## Ag7SbSe6 (R3)
DFT-r2SCAN results
Ag-4d N(EF) per eV per Ag atom: 0.030
Sb-5s N(EF) per eV per Sb atom: 0.007
Sb-5p N(EF) per eV per Sb atom: 0.006
Se-4p N(EF) per eV per Se atom: 0.12